First-principles data

## tetragonal W3FeCo4 (space group I4/mmm, no. 139), on the lattice of Cr3FeCo4
DFT-PBEsol results
DOS within ~0.4 eV of E_F: 0.829 states/eV per atom
polycrystalline shear modulus in the Voigt-Reuss-Hill approximation: 209.4 GPa
VRH-averaged elastic modulus E: 556.5 GPa
largest atomic spin magnetic moment: 0.383 Bohr magnetons
Voigt-Reuss-Hill Poisson ratio ν_VRH: 0.329

## tetragonal RhPb2 (space group I4/mcm, no. 140)
DFT (r2SCAN) results
DOS within ~0.4 eV of E_F: 0.545 states/eV per atom

## rhombohedral Ti2V2CrC5 (space group R3m, no. 160), neutral Ti-on-vanadium antisite (site 2 of 2), 40-atom cell
DFT (r2SCAN) results
remark: doubtful: the cells may differ in a second way, such as a distortion that only some of them made, so their differences needn't come from the stated change
DOS within ~0.4 eV of E_F: 0.376 states/eV per atom
degree of spin polarisation around E_F: 16.36 %
cell spin magnetic moment: 6.866 Bohr magnetons
largest atomic spin magnetic moment: 1.964 Bohr magnetons

## orthorhombic Ti4GeN2 (space group Cmcm, no. 63)
r²SCAN+SOC results
DOS within ~0.4 eV of E_F: 0.475 states/eV per atom

## cubic Sc4O (space group Pm-3m, no. 221), Hf at the Sc position (12-fold site), 1 in 32
r²SCAN+rVV10 results
DOS within ~0.4 eV of E_F: 1.344 states/eV per atom

## BaSiGe (space group P2/m), 1 + 1 superlattice
WC results
DOS within ~0.4 eV of E_F: 0.249 states/eV per atom

## orthorhombic PdCuZn2 (space group Pmmn, no. 59)
AM05 results
DOS within ~0.4 eV of E_F: 0.298 states/eV per atom

## tetragonal Ca2Pd3AgAs4 (space group P-4m2, no. 115), neutral As-on-Ag antisite, 40-atom cell
DFT-PBEsol results
DOS within ~0.4 eV of E_F: 0.358 states/eV per atom

## body-centered tetragonal In, Hg substitutional, 1 in 32
optPBE-vdW results
DOS within ~0.4 eV of E_F: 0.472 states/eV per atom

## monoclinic Pt5Ag3 (space group C2/m, no. 12), Cu at the Ag position (site 1 of 2), 1 in 9
HISS results
DOS within ~0.4 eV of E_F: 0.545 states/eV per atom

## tetragonal V2Pd9Bi (space group P4/mmm, no. 123), neutral Pd-site vacancy (site 1 of 4), 24-atom cell
DFT (r2SCAN) results
DOS within ~0.4 eV of E_F: 0.745 states/eV per atom
degree of spin polarisation around E_F: 44.43 %
cell spin magnetic moment: 7.775 Bohr magnetons
largest atomic spin magnetic moment: 1.981 Bohr magnetons

## SrCu2O3 (space group Cmmm)
HSE12s results
DOS within ~0.4 eV of E_F: 0.252 states/eV per atom

## monoclinic Sr3AgPd2Zn3Ga3 (space group Cm, no. 8)
vdW-DF2 results
DOS within ~0.4 eV of E_F: 0.553 states/eV per atom

## hexagonal V3S4 (space group P63/m, no. 176), B at the S position (6-fold site), 1 in 16
rev-vdW-DF2 results
DOS within ~0.4 eV of E_F: 0.591 states/eV per atom

## orthorhombic PbO2 (space group Pnma, no. 62), Si at the Pb position, 1 in 8
DFT-PBEsol results
remark: doubtful: the average over energy may be far from the value at the Fermi level itself, and can even change the other way
DOS within ~0.4 eV of E_F: 0.321 states/eV per atom

## Zr2Mo3Si4 (space group P21/c), neutral Si vacancy (next to 5 Mo, 1 Si and 3 Zr), 36-atom cell
DFT-PBEsol results
DOS within ~0.4 eV of E_F: 0.579 states/eV per atom